Computed values

Rb2Li2Zn2TeS3 in C2 | DFT-PBEsol (remark: doubtful: it relaxed to a cell whose proportions differ from the given one's by over 8%) | cell volume: 462.8 Å³ | number of atoms in the cell: 20
CaInBr3 in Pnma | DFT (LDA) | cell volume (20 atoms): 588.0 Å³
Mg2Pd2Ga3 in C2/m | MACE-MPA-0 (machine-learned potential) | cell volume: 244.3 Å³ | number of atoms in the cell: 14
PtBi2 in Pbca | DFT (r2SCAN) | cell volume (Z = 8): 631.0 Å³
SnGe2SiO8 in Cmm2 | DFT-PBE | cell volume: 239.6 Å³ | number of formula units Z: 2
HfSeH2 in R-3m | MACE-MPA-0+D3(BJ) (machine-learned potential) | cell volume (hexagonal axes, 24 atoms): 295.6 Å³
Rh3Te8 in P2_1/c | DFT (r2SCAN) | cell volume: 549.3 Å³ | number of formula units Z: 2 | volume per atom: 24.97 Å³
Y2PdSn in Amm2 | MACE-MPA-0 (machine-learned potential) | cell volume (8 atoms): 203.7 Å³
PbZnSe2 in P-6m2 | rev-vdW-DF2 | cell volume: 248.8 Å³ | number of formula units Z: 2 | volume per atom: 31.10 Å³
CdSe in P3121 | DFT (r2SCAN) | cell volume (Z = 3): 153.3 Å³
AgAu2Al2 in P4/mbm | DFT (r2SCAN) | cell volume: 169.6 Å³ | number of atoms in the cell: 10
V7W in I4/mmm | DFT-PBEsol | cell volume (16 atoms): 212.6 Å³
BaSrTi2O6 in P4mm | DFT (r2SCAN) | cell volume: 124.5 Å³ | number of atoms in the cell: 10
ZrPdAg in P63/mmc | EAM (force field) | cell volume (6 atoms): 112.1 Å³
Ni6Ge2P in P-62m | MACE-MPA-0 (machine-learned potential) | cell volume (Z = 1): 106.2 Å³ | volume per atom: 11.80 Å³
Ni3PtSi4 in P21/m | DFT (r2SCAN) | cell volume (Z = 2): 203.5 Å³
TiMnIrNi in P42/mmc | r2SCAN+rVV10 | cell volume: 107.1 Å³ | number of atoms in the cell: 8 | volume per atom: 13.39 Å³
CsFeF3 in Cmmm | r2SCAN+U | cell volume: 155.8 Å³ | number of atoms in the cell: 10
TiCu3Ag5 in Imm2 | PET-OMat-S (machine-learned potential) | cell volume: 284.0 Å³ | number of formula units Z: 2 | volume per atom: 15.78 Å³
MgGeN2 in P3m1 | DFT-PBEsol | cell volume (Z = 1): 47.88 Å³
InAl3 in C2/m | BEEF-vdW | cell volume (8 atoms): 154.3 Å³
CsCaBiBr6 in P-31c | DFT (r2SCAN) | cell volume: 779.7 Å³ | number of formula units Z: 2
Mn3Fe5 in Cmm2 | DFT-PBEsol | cell volume (Z = 2): 172.2 Å³
Cs3Rb2CuBiSb in R3m | DFT (r2SCAN) | cell volume (hexagonal axes, Z = 3): 1040 Å³ | volume per atom: 43.33 Å³